First-principles data

C41 Si39 (P$\bar{4}$, no. 81) (ion: Cu, by: interstitial, directions: 1) was studied in a learned potential (on structures that it relaxed and DFT didn't), where its E$_{m}$ (Cu_i, lowest-barrier path, MLIP) equals 0.85 eV.